Simulation summary

When YScTe2Se2 (P-1, #2) (temperature: 300) is calculated with Boltzmann equation in PET-MAD, on a structure that the potential relaxed and DFT didn't, the average phonon thermal conductivity at room temperature from Boltzmann transport with an ML potential is 1.07 W/(m·K), the BTE-calculated κ_latt in the direction of easiest heat flow at room temperature (ML interatomic potential) is 1.29 W/(m·K), the lowest directional lattice thermal conductivity at room temperature from the Boltzmann transport equation with a machine-learning interatomic potential is 0.79 W/(m·K), the κL,max/κL,min at room temperature (MLIP, BTE) is 1.63, the mean lattice contribution to the thermal conductivity at room temperature with all elements monoisotopic (Boltzmann equation, machine-learnt potential) is 1.07 W/(m·K) and the mean ratio of phonon linewidth to phonon frequency at room temperature from the Boltzmann equation with MLIP force constants is 3.25 %.
When Co2MnNiB2 (Fmm2, #42) ([001], [100] shear strain component = +2.25%) is calculated with DFT-PBEsol, the softest optical mode frequency at q = 0 (negative if unstable) is 119.6 cm^-1.
We ran DD-RSH-CAM on Ti_In in ZnInGaO4 (R3m, #160) (remark: further charges may be stable) and found that its emission FWHM at room temperature for hole capture in charge state 0 is 0.74 eV.
We ran r2SCAN+U+rVV10 on CoO2 (C2/m, #12) and found that its nearest-neighbour bond length d(Co–O) is 1.86 Å.
We ran rSCAN on SrLaPt2P2 (P-3m1) and found that its formation enthalpy is -1.4 eV per atom.
We ran DFT (r2SCAN) on Li2MgSnCl6 (R3, #146) and found that its Sn 5s electron count per atom (filled states) is 2.0, its tin 5s band centre (filled states only, valence band top at zero) is -4.32 eV, its Sn 5p electron count per atom (filled states) is 1.3, its Cl 3p electron count per atom (filled states) is 5.7 and its chlorine 3p band centre (filled states only, valence band top at zero) is -2.48 eV.
When Ti4Ta2C3As3 (C2/c, #15) is calculated with DFT (r2SCAN), the ρ × λ (worst axis) is 32.0 ×10⁻¹⁶ Ω m².
We ran DFT (r2SCAN) on the (001) surface of Sr2RhIrO6 (C2/m) (ending in SrO over O and Ir) and found that its work function Φ is 2.2 eV.
We ran DFT (r2SCAN) on AgAuTeS3 (P21/m) (at 300 K) and found that its third-order force as a percentage of the second-order force for classical thermal displacements is 19, its four-phonon percentage of the total scattering rate of heat-carrying phonons is 17 and its coherence contribution to lattice thermal conductivity in percent is 5.
We ran r2SCAN + spin-orbit coupling on Cu2MgSiSe4 (Pmn21, #31) and found that its Seebeck tensor component Saa at 900 K without doping is -406 μV/K, its Sb (undoped, 900 K) is -697 μV/K and its thermoelectric power of the undoped crystal parallel to the c axis at 900 K is -642 μV/K.
We ran SevenNet-l3i5 (machine-learned potential) on K2CuGaF6 (C2/m, #12) and found that its softest optical mode frequency at q = 0 (negative if unstable) is -38.67 cm^-1.
We ran DFT (r2SCAN) on Pt2Cu5Au2 (C2/m, #12) and found that its formation enthalpy is -0.1 eV per atom.
We ran r2SCAN+rVV10 on K2Zr3Pd9P7 (P-6) and found that its G-modulus is 60 GPa and its elastic modulus is 157 GPa.
When TaMnRu6 (P4/mmm, #123) is calculated with DFT (r2SCAN) (remark: doubtful), the V/N is 14 Å^3/atom.
When Zr4AlSn (I422, #97) is calculated with PET-OMat-S (machine-learned potential), the softest optical mode frequency at q = 0 (negative if unstable) is 70.56 cm^-1.
We ran DFT (r2SCAN) on CaSO3 (Pnma) and found that its bulk modulus is 69 GPa.